Computed values

crystal  space group  case  theory  result
orthorhombic Co<sub>2</sub>W  No. 71  -  PBEsol+SOC  D(E) averaged from about 0.2 eV below to about 0.2 eV above E<sub>F</sub> 1.297 states/eV per atom; highest spin magnetic moment among all atomic sites 0.437 μ_B; magnitude of the largest atomic orbital magnetic moment 0.049 μ_B
trigonal ordered PbSi<sub>0.5</sub>Ge<sub>1.5</sub>  No. 156  -  DFT (r2SCAN)  D(E) averaged from about 0.2 eV below to about 0.2 eV above E<sub>F</sub> 0.120 states/eV per atom
cubic Al<sub>2</sub>Y<sub>6</sub>N(111) surface  No. 225  16.4 Å thick film  r2SCAN+SOC  D(E) averaged from about 0.2 eV below to about 0.2 eV above E<sub>F</sub> 0.901 states/eV per atom
MgYZnGe2  P3m1  -  MS-B86bl  D(E) averaged from about 0.2 eV below to about 0.2 eV above E<sub>F</sub> 0.411 states/eV per atom
Pd2BiTe  P-6m2  +2.4% uniaxial strain along [1-100], other dimensions held  DFT (r2SCAN)  D(E) averaged from about 0.2 eV below to about 0.2 eV above E<sub>F</sub> 0.500 states/eV per atom; average Fermi velocity 5.934 10⁵ m/s; energy relative to the unstrained structure 5.151 meV per atom; uniaxial stress (tension positive) 3.039 GPa
tetragonal Cu<sub>2</sub>MgAu  No. 123  -  OFR2  D(E) averaged from about 0.2 eV below to about 0.2 eV above E<sub>F</sub> 0.309 states/eV per atom; average Fermi velocity 9.717 10⁵ m/s
L21 InAg<sub>2</sub>Sc  -  -  r2SCAN-L  D(E) averaged from about 0.2 eV below to about 0.2 eV above E<sub>F</sub> 0.403 states/eV per atom; average Fermi velocity 6.064 10⁵ m/s
IrB4  R-3m  -  HISS+SOC  D(E) averaged from about 0.2 eV below to about 0.2 eV above E<sub>F</sub> 0.228 states/eV per atom
tetragonal AgAu<sub>4</sub>Nb(110) surface  No. 123  8.1 Å thick film  DFT-LDA  D(E) averaged from about 0.2 eV below to about 0.2 eV above E<sub>F</sub> 0.608 states/eV per atom
A15 PtNb<sub>3</sub>  -  -  DFT-LDA  D(E) averaged from about 0.2 eV below to about 0.2 eV above E<sub>F</sub> 1.232 states/eV per atom
trigonal Ru<sub>3</sub>TiCN<sub>3</sub>  No. 156  in the unit cell of TiNb<sub>3</sub>CN<sub>3</sub>  DFT (PBEsol)  D(E) averaged from about 0.2 eV below to about 0.2 eV above E<sub>F</sub> 0.803 states/eV per atom
cubic TaTi<sub>3</sub>N  No. 221  -  DFT-LDA  D(E) averaged from about 0.2 eV below to about 0.2 eV above E<sub>F</sub> 0.553 states/eV per atom
PdIn  Pm-3m  +1.5% uniaxial strain along [111]  LAK  D(E) averaged from about 0.2 eV below to about 0.2 eV above E<sub>F</sub> 0.330 states/eV per atom; average Fermi velocity 10.79 10⁵ m/s; energy relative to the unstrained structure 1.172 meV per atom; uniaxial stress (tension positive) 1.710 GPa
ZrTa2SiC4  R3m  -  DFT (PBEsol)  D(E) averaged from about 0.2 eV below to about 0.2 eV above E<sub>F</sub> 0.204 states/eV per atom
B2 VRu  Pm-3m  (110) surface, 6.3 Å film  DFT (PBEsol)  D(E) averaged from about 0.2 eV below to about 0.2 eV above E<sub>F</sub> 1.005 states/eV per atom
ZnTi<sub>2</sub>N MAX phase  -  -  MS0  D(E) averaged from about 0.2 eV below to about 0.2 eV above E<sub>F</sub> 0.473 states/eV per atom
cubic Hf<sub>4</sub>CN<sub>3</sub>  No. 221  -  DFT (PBEsol)  D(E) averaged from about 0.2 eV below to about 0.2 eV above E<sub>F</sub> 0.269 states/eV per atom
tetragonal Rh<sub>2</sub>BaGeAs  No. 107  -  DFT (r2SCAN)  D(E) averaged from about 0.2 eV below to about 0.2 eV above E<sub>F</sub> 0.427 states/eV per atom
tetragonal AlRh<sub>2</sub>Ta  No. 123  -  hybrid DFT (HSE06)  D(E) averaged from about 0.2 eV below to about 0.2 eV above E<sub>F</sub> 0.408 states/eV per atom; average Fermi velocity 7.234 10⁵ m/s
orthorhombic NiMnGe(001) surface  No. 62  7.0 Å thick film  hybrid DFT (HSE06)  D(E) averaged from about 0.2 eV below to about 0.2 eV above E<sub>F</sub> 0.441 states/eV per atom; degree of spin polarisation around E<sub>F</sub> -26.17 %; highest spin magnetic moment among all atomic sites 4.135 μ_B
trigonal HfSTe  No. 164  -  SOGGA  D(E) averaged from about 0.2 eV below to about 0.2 eV above E<sub>F</sub> 0.297 states/eV per atom
orthorhombic SnAgNi<sub>2</sub>  No. 40  external pressure of 4 GPa  DFT (r2SCAN)  D(E) averaged from about 0.2 eV below to about 0.2 eV above E<sub>F</sub> 0.590 states/eV per atom
monoclinic Ga<sub>4</sub>N<sub>2</sub>PAs  No. 8  -  WC  D(E) averaged from about 0.2 eV below to about 0.2 eV above E<sub>F</sub> 0.104 states/eV per atom
rhombohedral SnSb<sub>3</sub>  No. 166  +1% [11-20] uniaxial strain  TASK  D(E) averaged from about 0.2 eV below to about 0.2 eV above E<sub>F</sub> 0.252 states/eV per atom